Calculated properties

orthorhombic TiNF (titanium nitride fluoride) in Pmmn, #59 was studied in r2SCAN+rVV10, where its field gradient Vzz (Ti) equals 4.18 ×10²¹ V/m², its field gradient's asymmetry (Ti) equals 0.66, its quadrupole coupling size (Ti) equals 25.0 MHz, its highest NQR line (Ti) equals 5.11 MHz, its field gradient Vzz (N) equals -0.40 ×10²¹ V/m² and its field gradient's asymmetry (N) equals 0.13.